Formula & Symmetry & Case & Functional & Result \\
\hline
VRe & No. 74 & on the lattice of VCr & PBEsol & bulk modulus K 507 GPa \\
LiYbW2O8 & P2/c & - & r2SCAN+D4 & formation energy -2.68 eV atom⁻¹ \\